Calculations on ordered Sr0.5Ca0.5Al2 [F-43m] with r2SCAN yield a unit cell volume (24 atoms) of 536.9 Å³.
With r2SCAN, we obtain for NiAs-type TiAs a unit-cell volume of 70.52 Å³ and a number of atoms in the cell of 4.
With PBEsol, we obtain for Nb2PbO6 [R3] a cell volume V (hexagonal axes, 81 atoms) of 1090 Å³ and a volume per atom of 13.46 Å³.
With r2SCAN, we obtain for Cu6Pt [R-3m] a unit-cell volume (hexagonal axes) of 254.5 Å³, a number of atoms in the cell of 21 and a volume per atom of 12.12 Å³.
Calculations on BiSc4Se3 [I4/mmm] with PBEsol yield a conventional cell volume (Z = 2) of 342.6 Å³.
With PBE0+SOC, we obtain for Al4InSbAs4 [Imm2] a cell volume of 502.6 Å³, a number of formula units Z of 2 and a volume per atom of 25.13 Å³.
With r2SCAN, we obtain for HfLi2BaSe3S [Cm] a cell volume V of 424.9 Å³ and a number of formula units Z of 2.
Calculations on In3ZnAsSe4 [R3m] with r2SCAN yield a cell volume V (hexagonal axes) of 2424 Å³ and a number of formula units Z of 9.
With r2SCAN, we obtain for Zn3MoN4 [Pmn21] a unit cell volume (Z = 2) of 194.4 Å³.
With r2SCAN, we obtain for Hf4Nb2CN5 [P-3m1] a volume of the unit cell of 136.3 Å³, a number of formula units Z of 1 and a volume per atom of 11.36 Å³.
Calculations on Cs2Se [P42/mnm] with rev-vdW-DF2 yield a cell volume V (6 atoms) of 355.4 Å³.
With r2SCAN+rVV10, we obtain for ZnTi2N MAX phase a cell volume (Z = 2) of 103.3 Å³.
Calculations on TaW3 [P2/m] with PBE yield a volume of the unit cell (4 atoms) of 66.13 Å³.
Calculations on Co6AlP4 [P-6m2] with LDA yield a cell volume V (Z = 1) of 117.6 Å³.
Calculations on NiCu2W [I4/mmm] with HISS yield a unit cell volume (Z = 2) of 97.07 Å³.
With PET-MAD-S 1.6 (machine-learned potential), we obtain for H2YGaO4 [Pm] a volume of the unit cell of 77.16 Å³ and a number of atoms in the cell of 8.